We ran r2SCAN meta-GGA on the (0001) surface plane of Al11Ga12N24Re (space group No. 146) (remark: may be polar) and found that its specific surface energy is 2.0 J m⁻².
When a bromine atom occupying a selenium lattice site in PRhSe (space group No. 198) (defect formation energy minimized over growth conditions) is calculated with r²SCAN with HSE06 band edges (remark: further charges may be stable), the formation energy at the VBM for charge state +1 is 0.82 eV and the formation energy at the VBM for charge state 0 is 2.66 eV.